Calculated properties

1. CdSnSiO5 (space group C2/c, No. 15), 16 GPa: HSE06+BSE refractive index n at 589 nm with electron-hole interaction 1.876
2. Bi6NpO12 (space group R-3, No. 148): HSE06 calculated Eg^dir 3.17 eV, calculated Eg^SOC 2.89 eV